Calculated properties

Q: What does r2SCAN give for La3Cu2Si3 in Cmcm?
A: The mean net atomic charge of La from Bader analysis is 1.43 e, the mean net atomic charge of Cu from Bader analysis is -0.55 e and the mean net atomic charge of Si from Bader analysis is -1.06 e.

Q: What does r2SCAN give for La5Pb3C in P63/mcm?
A: The mean net atomic charge of La from Bader analysis is 1.39 e, the mean net atomic charge of Pb from Bader analysis is -1.66 e and the mean net atomic charge of C from Bader analysis is -1.98 e.

Task: estimate the r2SCAN result for Cu2AgAu4 in Pbam.
Answer: mean net atomic charge of Cu from Bader analysis 0.35 e, mean net atomic charge of Ag from Bader analysis 0.20 e and mean net atomic charge of Au from Bader analysis -0.22 e

Task: estimate the r2SCAN+U+rVV10 result for Cs2MnBr4 in Pnma.
Answer: mean net atomic charge of Cs from Bader analysis 0.86 e, mean net atomic charge of Mn from Bader analysis 1.27 e and mean net atomic charge of Br from Bader analysis -0.75 e

Task: estimate the r2SCAN result for SrSn in Pnma.
Answer: mean net atomic charge of Sr from Bader analysis 1.33 e and mean net atomic charge of Sn from Bader analysis -1.33 e

Task: estimate the r2SCAN result for K3HoSi2O7 in P6_3/mcm.
Answer: mean net atomic charge of K from Bader analysis 0.85 e, mean net atomic charge of Ho from Bader analysis 2.26 e, mean net atomic charge of Si from Bader analysis 3.31 e and mean net atomic charge of O from Bader analysis -1.63 e

Task: estimate the r2SCAN result for Sm2OS2 in P2_1/c.
Answer: mean net atomic charge of Sm from Bader analysis 2.04 e, mean net atomic charge of O from Bader analysis -1.40 e and mean net atomic charge of S from Bader analysis -1.34 e

Task: estimate the r2SCAN result for Mn5Ge2 in Ibam.
Answer: mean net atomic charge of Mn from Bader analysis 0.42 e and mean net atomic charge of Ge from Bader analysis -1.04 e

Q: What does r2SCAN give for Ca2Ni3AuGe4 in P-4m2?
A: The mean net atomic charge of Ca from Bader analysis is 1.40 e, the mean net atomic charge of Ni from Bader analysis is -0.39 e, the mean net atomic charge of Au from Bader analysis is -0.86 e and the mean net atomic charge of Ge from Bader analysis is -0.20 e.

Q: What does r2SCAN+rVV10 give for C2H6O in Pc?
A: The mean net atomic charge of C from Bader analysis is 0.25 e, the mean net atomic charge of H from Bader analysis is 0.12 e and the mean net atomic charge of O from Bader analysis is -1.20 e.

Task: estimate the r2SCAN result for BaAu2Ga5 in C2/m.
Answer: mean net atomic charge of Ba from Bader analysis 1.29 e, mean net atomic charge of Au from Bader analysis -1.08 e and mean net atomic charge of Ga from Bader analysis 0.17 e

Q: What does r2SCAN give for MnCo2 in Cmmm?
A: The mean net atomic charge of Mn from Bader analysis is 0.45 e and the mean net atomic charge of Co from Bader analysis is -0.23 e.